1. Hf2NbSe6 (R-3): rev-vdW-DF2 cell volume V (hexagonal axes, 27 atoms) 643.0 Å³, volume per atom 23.81 Å³
2. AcScSeO6 (P312): r2SCAN+D3(BJ) cell volume V (9 atoms) 123.4 Å³
3. tetragonal BaMoO4: GGA-PBEsol cell volume V (24 atoms) 392.0 Å³
4. rutile MnF2 (P42/mnm): HSEsol cell volume V 76.80 Å³, number of atoms in the cell 6
5. L12 AuCu3: SevenNet-l3i5 (machine-learned potential) cell volume V (Z = 1) 53.72 Å³
6. LiBa2CuAs2 (P-6m2): GGA-PBEsol cell volume V (6 atoms) 151.7 Å³
7. SrPtTe (P213): r2SCAN+rVV10 cell volume V 331.1 Å³, number of formula units Z 4, volume per atom 27.59 Å³
8. TaNbMo2As4 (Pm): GGA-PBE cell volume V 138.0 Å³, number of formula units Z 1, volume per atom 17.25 Å³
9. MnPd7Bi2As2 (I4/mmm): r²SCAN cell volume V (24 atoms) 467.8 Å³
10. Nb2O3 (R-3): r²SCAN cell volume V (hexagonal axes) 819.0 Å³, number of atoms in the cell 60, volume per atom 13.65 Å³
11. Sc2AlSi2 (Immm): HSEsol cell volume V 170.9 Å³, number of atoms in the cell 10, volume per atom 17.09 Å³
12. VSiGe (P3212): DFT-LDA cell volume V (9 atoms) 117.7 Å³